Crystal  Symmetry  Functional  Vibrational free energy at 50 K [meV per atom]  Vibrational free energy at 100 K [meV per atom]  Vibrational free energy at 200 K [meV per atom]  Vibrational free energy at 298 K [meV per atom]  Vibrational free energy at 600 K [meV per atom]  Vibrational free energy at 1000 K [meV per atom]
B1 FNa  -  r²SCAN  43  42  30  9  -96  -294
Ag₂Al₂S₃Se  #5  r²SCAN  39  34  14  -15  -146  -378